DFT results

[optB88-vdW] tungsten telluride (WTe2) (R3m): cell volume V (hexagonal axes, 9 atoms) = 246.7 Å³
[DFT-r2SCAN] wolframite-type MnMoO4 (P2/c) (remark: not the ground state): cell volume V (Z = 2) = 135.1 Å³, volume per atom = 11.26 Å³
[GFN1-xTB (tight binding)] AlB5N3P3 (Amm2): unit cell volume (24 atoms) = 300.8 Å³, volume per atom = 12.53 Å³
[DFT-PBEsol] BaCaCdPAs (Cmc2_1): unit-cell volume = 533.4 Å³, number of atoms in the cell = 20